First-principles data

Crystal  Symmetry  Functional  Remark  Result
tetragonal barium copper sulfide (BaCu2S2)  I4/mmm, tetragonal  r2SCAN with spin–orbit coupling  The undoped crystal's own electrons and holes change the coefficient by 10 μV/K or more up to 10¹⁸ per cm³ at 600 K and up to 10¹⁹ at 900 K, and the second set's often at heavier doping and lower temperature too. Those values, of which some even have their sign reversed, hang on the gap, and on giving electrons and holes the same relaxation time. r2SCAN usually makes a gap too narrow. HSE06 gives these bands a gap of 1.45 eV  undoped conductivity over relaxation time (a, 600 K) 0.014 ×10¹⁸ per Ω m s; undoped conductivity over relaxation time (a, 900 K) 0.27 ×10¹⁸ per Ω m s; undoped conductivity over relaxation time (c, 600 K) 0.0016 ×10¹⁸ per Ω m s; undoped conductivity over relaxation time (c, 900 K) 0.028 ×10¹⁸ per Ω m s
tetragonal AgCuHgGeS4  I-4, tetragonal  r2SCAN with spin–orbit coupling  The undoped crystal's own electrons and holes change the coefficient by 10 μV/K or more up to 10¹⁸ per cm³ at 300 K, up to 10¹⁹ at 600 K and up to 10²⁰ at 900 K, and the second set's often at heavier doping and lower temperature too. Those values, of which some even have their sign reversed, hang on the gap, and on giving electrons and holes the same relaxation time. r2SCAN usually makes a gap too narrow. HSE06 gives these bands a gap of 1.03 eV  undoped conductivity over relaxation time (a, 300 K) 0.011 ×10¹⁸ per Ω m s; undoped conductivity over relaxation time (a, 600 K) 0.36 ×10¹⁸ per Ω m s; undoped conductivity over relaxation time (a, 900 K) 1.4 ×10¹⁸ per Ω m s; undoped conductivity over relaxation time (c, 300 K) 0.0091 ×10¹⁸ per Ω m s; undoped conductivity over relaxation time (c, 600 K) 0.32 ×10¹⁸ per Ω m s; undoped conductivity over relaxation time (c, 900 K) 1.2 ×10¹⁸ per Ω m s
orthorhombic GeB3  Imma, orthorhombic  r2SCAN with spin–orbit coupling  -  undoped conductivity over relaxation time (900 K) 0.00014 ×10¹⁸ per Ω m s
monoclinic ordered PtTe0.5Se1.5  C2/m, monoclinic  r2SCAN with spin–orbit coupling  The undoped crystal's own electrons and holes change the coefficient by 10 μV/K or more up to 10²⁰ per cm³ at 300 K, up to 10²⁰ at 600 K and up to 10²¹ at 900 K, and the second set's often at heavier doping and lower temperature too. Those values, of which some even have their sign reversed, hang on the gap, and on giving electrons and holes the same relaxation time. r2SCAN usually makes a gap too narrow. HSE06 gives these bands a gap of 0.30 eV  undoped conductivity over relaxation time (300 K) 0.82 ×10¹⁸ per Ω m s; undoped conductivity over relaxation time (600 K) 4.4 ×10¹⁸ per Ω m s; undoped conductivity over relaxation time (900 K) 9.7 ×10¹⁸ per Ω m s